Crystal, Space group, System, Functional, "Ratio of the best direction's lattice thermal conductivity to the worst's at 300 K by the Boltzmann equation in r2SCAN, with one element's mass changed", "Mean width of the phonons, as a share of their frequency, at 300 K by the Boltzmann equation in r2SCAN, with one element's mass changed [%]", "Share of the lattice thermal conductivity that is tunnelling between modes at 300 K by the Boltzmann equation in r2SCAN, with one element's mass changed [%]", "Share of the heat-carrying phonons' scattering that is by four-phonon collisions at 300 K by the Boltzmann equation in r2SCAN, with one element's mass changed [%]", "Free path beyond which half of the heat is carried at 300 K by the Boltzmann equation in r2SCAN, with one element's mass changed [nm]"
RbMgH₃, P6₃/mmc, "temperature: 300, mass of: Rb, mass: 132.9", "Boltzmann equation in r²SCAN, with Rb's mass set to 132.9", 13.49, 4.40, 2.00, 17.0, 20.3